DFT results

With r2SCAN+rVV10, we obtain for K2 Na1 Pa1 Te4 (space group P2/m) a nearest neighbours (Pa–Te) of 2.93 Å, a nearest neighbours (Na–Te) of 3.18 Å and a nearest neighbours (K–Te) of 3.40 Å.
With r2SCAN+rVV10, we obtain for Er1 I6 In1 Rb2 (space group R-3) a nearest neighbours (Er–I) of 2.99 Å, a nearest neighbours (In–I) of 3.37 Å and a nearest neighbours (Rb–I) of 3.64 Å.
With r2SCAN+rVV10, we obtain for C13H16N4O3 (space group P-1) a nearest neighbours (H–N) of 1.01 Å, a nearest neighbours (C–H) of 1.09 Å, a nearest neighbours (C–N) of 1.16 Å, a nearest neighbours (C–O) of 1.21 Å and a nearest neighbours (C–C) of 1.38 Å.